Simulation summary

Calculations on CuMnTeS in No. 160 (calculated at 300 K) with r2SCAN meta-GGA (remark: metallic, and in good metals electrons carry most of the heat; the lattice part leaves out scattering by electrons, so may be too high) yield a lattice thermal conductivity of 5.7 W/(m K), an isotopically pure lattice thermal conductivity of 5.8 W/(m K), a lattice thermal conductivity in 100 nm grains of 3.2 W/(m K), a lattice thermal diffusivity of 3.4 mm²/s, an isochoric heat capacity of 1.68 MJ/(m³ K) and a heat capacity weighted anharmonic linewidth percent of frequency of 1.9. With r2SCAN+U and HSE06, we obtain for MgZnCoF6 in P-31c a static dielectric constant of 6.2. With r2SCAN meta-GGA, we obtain for InMoN₂ in No. 12 (non-spin-polarized) a formation energy of -0.28 eV per atom. Calculations on electron transport in Cs₂PaF₇ in No. 15 with HSE06+SOC (remark: The electrons are so heavy that they may hop rather than move in bands, which the calculation assumes) yield a Seebeck coefficient at 300 K (doping 1e+18 per cm³) of -825 μV/K, a Seebeck coefficient at 300 K (doping 1e+19 per cm³) of -627 μV/K, a Seebeck coefficient at 300 K (doping 1e+20 per cm³) of -428 μV/K and a Seebeck coefficient at 300 K (doping 1e+21 per cm³) of -228 μV/K. Calculations on C₈H₁₂N₂O₄S₂Zn in No. 4 with r2SCAN+rVV10 yield a bulk over shear modulus of 2.16, a longitudinal sound speed of 3.98 km/s, a transverse sound speed of 2.13 km/s, a mean sound speed of 2.38 km/s, a Debye temperature of 335 K and a minimum lattice thermal conductivity of 1.0 W/(m K). With SevenNet-l3i5 (machine-learned potential), we obtain for Li3AcBi2 in P-3m1 an elastic constant C44 of 14.58 GPa, a Poisson's ratio (Hill average) of 0.344, a longitudinal speed of sound in a polycrystal of 2.775 km/s, a transverse speed of sound in a polycrystal of 1.354 km/s and an elastic Debye temperature of 151.8 K. With r2SCAN+rVV10, we obtain for Ag₃TaSe₂S₂ in No. 35 an electrons per atom (filled shells, Ag 4d) of 9.7, a band centre from the valence band top (filled shells, Ag 4d) of -3.85 eV, an electrons per atom (filled shells, Ta 5d) of 3.9, an electrons per atom (filled shells, Se 4p) of 4.6, a band centre from the valence band top (filled shells, Se 4p) of -2.83 eV and an electrons per atom (filled shells, S 3p) of 4.7. With r2SCAN meta-GGA, we obtain for LiYb(CO3)2 in C2/c an electron density of states mass of 32 m_e, an effective density of conduction states at 300 K of 4.6e+21 per cm³, a hole mass of 3.8 m_e, a hole density of states mass of 3.6 m_e, an effective density of valence states at 300 K of 1.7e+20 per cm³ and a distance to the next valence band of its spin of 0.15 eV.